r²SCAN gives Ti3Co4Ga (R-3m) a CIELAB lightness L* of 79, an a* of 0.00, a b* of 0.00 and a colour coordinate C* (CIELAB) of 0.00.

r²SCAN predicts that CaPtGe2 (Cmcm) has a CIELAB lightness L* of 69, an a* of 1, a b* of -2 and a colour coordinate C* (CIELAB) of 2.

r²SCAN predicts that NaGe6As6 (C2/m) has a CIELAB lightness L* of 66, an a* of 0.00, a b* of -5 and a colour coordinate C* (CIELAB) of 5.

r²SCAN gives TiTa2Nb (Fm-3m) a CIELAB lightness L* of 72, an a* of 5, a b* of -3 and a colour coordinate C* (CIELAB) of 6.

r²SCAN gives Nb2WMo8 (C2/m) a CIELAB lightness L* of 82, an a* of 0.00, a b* of 0.00 and a colour coordinate C* (CIELAB) of 1.

r²SCAN+rVV10 gives As3Se4 (C2/m) a CIELAB lightness L* of 84, an a* of 0.00, a b* of -4 and a colour coordinate C* (CIELAB) of 4.

r²SCAN predicts that SrRuGa (P4/nmm) has a CIELAB lightness L* of 71, an a* of 1, a b* of -2 and a colour coordinate C* (CIELAB) of 2.

r²SCAN gives ZrCu4 (I4/m) a CIELAB lightness L* of 78, an a* of 2, a b* of 3 and a colour coordinate C* (CIELAB) of 3.

r²SCAN gives TaZnGaAl (I-4m2) a CIELAB lightness L* of 71, an a* of 3, a b* of -5 and a colour coordinate C* (CIELAB) of 6.

r²SCAN gives Hf2Ru5GaSi2 (P4/mbm) a CIELAB lightness L* of 75, an a* of 1, a b* of 0.00 and a colour coordinate C* (CIELAB) of 1.

r²SCAN+rVV10 predicts that tantalum diselenide (P63mc) has a CIELAB lightness L* of 66, an a* of 11, a b* of 22 and a colour coordinate C* (CIELAB) of 25.

r²SCAN gives ZrMn6Ge6 (P6/mmm) a CIELAB lightness L* of 76, an a* of 4, a b* of 1 and a colour coordinate C* (CIELAB) of 4.